Ag3TlZrS4 in P-43m (+1% biaxial strain in the (001) plane, other dimensions held) was studied in HSE06, where its theoretical E_g^dir equals 3.447 eV, its m_h* (harmonic average over directions) equals 0.828 m₀, its E_strain equals 1.110 meV per atom and its mean in-plane stress (negative in compression) equals 0.708 GPa.